Compound & Symmetry & Functional & Magnetocrystalline anisotropy field μ₀H_A [T] & Magnetic hardness parameter & Upper limit of the energy product [kJ/m³] & Spin magnetisation [T] \\
\hline
Mn2Se3S & P-3m1 & r2SCAN+SOC & 3.5 & 1.74 & 67 & 0.58 \\